Within PBEsol, K3O4F (I4/mmm) is found to have a lowest optical phonon at the zone centre (negative if imaginary) of 45.47 cm⁻¹.
YCuSe2 (R-3m) was studied in rev-vdW-DF2 (remark: doubtful: the pseudopotential, basis or grid may have caused an error), where its lowest optical phonon at the zone centre (negative if imaginary) equals 87.49 cm⁻¹.
Pd2Ag2Zn (I4/mmm) was studied in HISS, where its lowest optical phonon at the zone centre (negative if imaginary) equals 83.57 cm⁻¹.
vanadium aluminium carbide MAX phase (P6_3/mmc) (+1.5% strain applied along the [1-100] axis) was studied in r2SCAN, where its lowest optical phonon at the zone centre (negative if imaginary) equals 111.3 cm⁻¹.
Within PBEsol, TiCuAl4 (P3m1) is found to have a lowest optical phonon at the zone centre (negative if imaginary) of 75.34 cm⁻¹, a resistivity from phonons at 300 K (in the basal plane) of 24.37 μΩ cm, a resistivity from phonons at 300 K (along c) of 53.50 μΩ cm, an electron-phonon coupling constant λ of 0.817 and an electrons' mean free path at 300 K of 4.202 nm.
Within PBEsol+D3, K4H2ClBr (P2/m) is found to have a lowest optical phonon at the zone centre (negative if imaginary) of 51.20 cm⁻¹.
Within HSE06, Na4BaP2 (R-3m) is found to have a lowest optical phonon at the zone centre (negative if imaginary) of 65.95 cm⁻¹.
CdHg2ZnS4 (Cm) (-1.5% strain applied along the [100] axis) was studied in PET-OMat-S (machine-learned potential), where its lowest optical phonon at the zone centre (negative if imaginary) equals 22.85 cm⁻¹.
LaFeGa5 (P4/mmm) (in the ScFeGa5 lattice) was studied in r2SCAN, where its lowest optical phonon at the zone centre (negative if imaginary) equals 80.22 cm⁻¹.
Within r²SCAN+D3(BJ)-ATM, wurtzite beryllium monoxide (shear strain of +4.5% between the [1-100] and [11-20] directions) is found to have a lowest optical phonon at the zone centre (negative if imaginary) of 334.2 cm⁻¹, a mean electronic relative permittivity of 2.949 and a long-wavelength refractive index (mean over directions) of 1.717. As measured, unstrained BeO (P63mc) has an electronic permittivity of 2.95 (square of refractive index). As measured, unstrained BeO (hexagonal, P63mc) has a refractive index of 1.719 (293 K).
SrMgAsI (R-3m) was studied in PET-OMat-S+D3(BJ) (machine-learned potential), where its lowest optical phonon at the zone centre (negative if imaginary) equals 37.79 cm⁻¹.
Within rVV10, Hf3Se2 (I4/mmm) (in the Hf3Te2 lattice) is found to have a lowest optical phonon at the zone centre (negative if imaginary) of 58.70 cm⁻¹.